When NiAlTe in R3m is calculated with r2SCAN+rVV10, the E above hull is 22 meV/atom, the cohesive energy (E_coh) is 4.21 eV atom⁻¹, the DOS at E_F is 0.21 per eV per atom, the bare electronic specific heat coefficient γ is 1.47 mJ/(mol K²), the density ρ is 6.02 g/cm3 and the ΔE_f with SOC is -0.486 eV atom⁻¹. We ran r2SCAN+rVV10 on Cu₂SeBr₃ in C2/m, #12 and found that its E above hull is 90 meV/atom, its cohesive energy (E_coh) is 2.84 eV atom⁻¹, its DOS at E_F is 0.43 per eV per atom, its bare electronic specific heat coefficient γ is 6.12 mJ/(mol K²) and its density ρ is 4.66 g/cm3. When VPd₃Au₂ in C2/m, #12 is calculated with DFT-r2SCAN, the E above hull is 49 meV/atom, the cohesive energy (E_coh) is 4.13 eV atom⁻¹, the DOS at E_F is 0.56 per eV per atom, the bare electronic specific heat coefficient γ is 7.92 mJ/(mol K²), the density ρ is 13.48 g/cm3 and the ΔE_f with SOC is -0.171 eV atom⁻¹. When MgZrN₂ in I4₁/amd, #141 is calculated with DFT-r2SCAN, the C_V at 50 K is 6.4 J/(mol K), the C_V at 100 K is 25.2 J/(mol K), the C_V at 200 K is 58.8 J/(mol K), the C_V at 298 K is 76.0 J/(mol K), the C_V at 600 K is 92.8 J/(mol K) and the C_V at 1000 K is 97.2 J/(mol K).